Simulation summary

compound & space group & case & functional & remark & result \\
\hline
Y2CuS4 & P21/m & - & r2SCAN & - & shortest Cu–S distance 2.24 Å; shortest Y–S distance 2.70 Å \\
NaTl3Ce2S6 & C2/m & - & r²SCAN+rVV10 & - & average Bader volume of Na 9.6 Å³; average Bader volume of Tl 29.8 Å³; average Bader volume of Ce 18.5 Å³; average Bader volume of S 30.2 Å³ \\
Li2USe3 & Cmmm & - & r2SCAN & - & unsigned on-site spin magnetic moment (U, w/ SOC) 1.85 μB \\
cobalt(II) fluoride (100)/aluminum tantalate (010) heterojunction & - & - & r²SCAN+rVV10 with HSE06 band edges & - & barrier height for holes going from CoF2 to AlTaO4 0.20 eV; barrier height for electrons going from AlTaO4 to CoF2 0.18 eV \\
ferroelectric PbBi2Nb2O9 & - & - & r2SCAN & - & c-axis hole mass mh,c 0.97 m0; mh* (∥ b) 1.2 m0 \\
C13H11N3O3S & C2 & - & r²SCAN+rVV10 & - & average Bader volume of C 9.0 Å³; average Bader volume of H 6.0 Å³; average Bader volume of O 15.1 Å³; average Bader volume of N 14.0 Å³; average Bader volume of S 25.5 Å³ \\
AlB2 & P6/mmm & - & r2SCAN & - & signed spin polarisation of the current (majority +, minority −) 0.00 %; smallest principal plasma frequency 8.41 eV; largest principal plasma frequency 10.52 eV; resistivity–MFP product 9.2 10⁻¹⁶ Ω m²; ρλ along the best axis 6.7 10⁻¹⁶ Ω m²; resistivity scaling figure of merit ρ0 × λ (worst axis) 11.2 10⁻¹⁶ Ω m² \\
K2CuAs & Cmcm & - & r²SCAN with the gap of HSE06, with independent particles & - & n_max at 1550 nm 2.66 \\
MgNiP & P4/nmm & - & r2SCAN & - & ωp 4.11 eV; RMS Fermi velocity 4.31 ×10⁵ m/s; figure of merit ρ0λ 13.1 ×10⁻¹⁶ Ω m²; lowest plasma frequency ωp 3.53 eV; ħω_p (max) 4.38 eV; product of resistivity and electron mean free path along the most favourable axis 11.7 ×10⁻¹⁶ Ω m² \\
LaNpO2Cl2 & P4mm & - & r2SCAN & - & CBM effective mass 5.50 m0 \\
ErOsB4 & Pbam & - & r2SCAN & - & Er 5d contribution to N(EF) in states per eV per Er atom 0.14; Os 5d contribution to N(EF) in states per eV per Os atom 0.35; B 2p contribution to N(EF) in states per eV per B atom 0.072 \\
Hf3VSi4 & Pmmm & fixed Ti3VSi4 cell & MN15-L & - & near-Fermi-level density of states (DOS, window half-width ≈ 0.2 eV) 0.423 states/eV per atom \\
PtCu3Al6 & P3m1 & biaxial ε∥ = -1.2%, (0001) plane & EAM (force field) & - & strain energy Es 2.083 meV atom⁻¹; mean biaxial stress (tension positive) -1.768 GPa \\
LaPtAl4Ge2 & R-3m & - & r2SCAN & - & volume-normalised absorption cross-section of a small spherical particle in water over 400–700 nm 14 μm²/μm³; volume-normalised absorption cross-section of a small spherical particle in water over 700–1350 nm 4.7 μm²/μm³ \\
Ti4V2Ge3C3 & C2/c & - & r2SCAN & - & ωp 3.64 eV; RMS Fermi velocity 3.75 ×10⁵ m/s; figure of merit ρ0λ 15.3 ×10⁻¹⁶ Ω m²; lowest plasma frequency ωp 2.58 eV; ħω_p (max) 4.12 eV; product of resistivity and electron mean free path along the most favourable axis 12.4 ×10⁻¹⁶ Ω m² \\
LiAcUO5 & C2/c & - & HSE06 & - & calculated smallest valence-to-conduction band separation at the same k-point 3.77 eV; calculated electronic band gap Eg with SOC included 3.51 eV; calculated lowest direct energy gap with spin–orbit effects 3.51 eV \\
Ba4As2S & I-42d & - & r²SCAN+rVV10 and r²SCAN & - & C11 76.4 GPa; C12 16.6 GPa; C13 15.3 GPa; C33 66.4 GPa; C44 16.5 GPa; C66 17.4 GPa \\
TiReS3Se & R3m & - & BEEF-vdW & - & near-Fermi-level density of states (DOS, window half-width ≈ 0.2 eV) 0.638 states/eV per atom; spin polarization near EF 35.42 %; highest spin magnetic moment among all atomic sites 0.215 μB \\
YSc2N3 & P-3m1 & - & strained cells' stresses (r²SCAN) & - & longitudinal elastic modulus (AMSET input) 391 GPa \\
Sc3Co2Zn3 & P31m & - & r²SCAN-L & - & near-Fermi-level density of states (DOS, window half-width ≈ 0.4 eV) 0.809 states/eV per atom \\
Fr2UCl6 & P-3m1 & - & r²SCAN+U & - & distance to the convex hull 0.0 meV atom⁻¹; ρ 4.77 g/cm3 \\
ordered ScGa2.5Al0.5 & Pbam & - & r2SCAN & - & V/N 16.9 Å^3/atom \\
ScPdCuSn & F-43m & - & PBEsol & without LO-TO splitting & top zone-centre optical mode 220 cm-1 \\
KCuTe & P6_3/mmc & - & r2SCAN & - & bulk modulus 33 GPa \\